DFT results

Q: What does DFT (r2SCAN) give for AcLuTe₃ in Cmcm, #63?
A: The unit cell volume (20 atoms) is 691.5 Å³.